DFT results

* tetragonal Cs₂AgSbCl₆ [I4/mmm]: DFT-PBEsol cell volume (20 atoms) 589.8 Å³
* CrAg5 [Cmmm]: MS0 cell volume 201.2 Å³, number of atoms in the cell 12, volume per atom 16.76 Å³
* Y8RhCu2 [C2/m]: DFT-r2SCAN cell volume (Z = 2) 569.4 Å³
* tetragonal BaLaCoO₄ [I4mm]: DFT-HSE06 (remark: doubtful: it relaxed to a cell whose proportions differ from the given one's by over 8%) cell volume (Z = 2) 194.5 Å³
* tetragonal RbAg₂AsS₄ [I4̄2m]: DFT-HSE06 cell volume (16 atoms) 399.4 Å³
* blue vitriol (CuSO₄·5H₂O): LAK cell volume 356.6 Å³, number of formula units Z 2, volume per atom 8.490 Å³
* monoclinic BeZn₂Te₃ [Cc]: HISS cell volume (24 atoms) 629.9 Å³, volume per atom 26.25 Å³
* tetragonal Pd₂CuSn [P4/mmm]: optB88-vdW cell volume (Z = 1) 63.22 Å³, volume per atom 15.80 Å³
* tetragonal Lu₈Si₅C [I4̄]: PET-OMat-S (machine-learned potential) cell volume (28 atoms) 601.4 Å³
* orthorhombic NbTa₃Si₄ [Pmm2]: DFT-PBE cell volume 128.8 Å³, number of formula units Z 1
* hexagonal KSn₂AsBr₂ [P6̄m2]: PET-OMAD-S (machine-learned potential) cell volume (Z = 1) 179.5 Å³
* monoclinic VMo₂Mn₆Si₃ [C2/m]: DFT-HSE06 cell volume (Z = 2) 274.4 Å³
* SnSi3Ge4 [P3m1]: DFT-r2SCAN cell volume 184.8 Å³, number of atoms in the cell 8
* monoclinic WO₃ [P2₁/c]: DFT-r2SCAN cell volume 212.5 Å³, number of formula units Z 4, volume per atom 13.28 Å³
* TiVMoB6 [P-6m2]: DFT-r2SCAN cell volume 74.79 Å³, number of atoms in the cell 9
* BaCu(SeO3)2 [Pmn21]: r²SCAN+U cell volume 633.6 Å³, number of atoms in the cell 40
* orthorhombic CsNa₂SbSe₂S₂ [Fmm2]: PET-OMat-S (machine-learned potential) cell volume (32 atoms) 1051 Å³, volume per atom 32.83 Å³
* rhombohedral ordered PbTe₀.₅S₀.₅ [R3̄m]: DFT-PBEsol cell volume (hexagonal axes, 12 atoms) 351.9 Å³, volume per atom 29.32 Å³
* monoclinic AgInGa₄ [C2/m]: DFT-r2SCAN cell volume (Z = 4) 468.5 Å³, volume per atom 19.52 Å³
* Cs2Ni2O3 [C2/m]: DFT-r2SCAN cell volume 345.7 Å³, number of formula units Z 2
* cubic In₃Sn [Pm3̄m]: WC cell volume (4 atoms) 103.7 Å³
* orthorhombic VWIrRh₅ [Amm2]: DFT-r2SCAN cell volume (Z = 2) 220.9 Å³
* HfRh3 [Pm-3m]: DFT-PBE cell volume (4 atoms) 61.75 Å³
* orthorhombic Y₂Re₄SiGeC₂ [Amm2]: DFT-PBE cell volume 318.8 Å³, number of formula units Z 2, volume per atom 15.94 Å³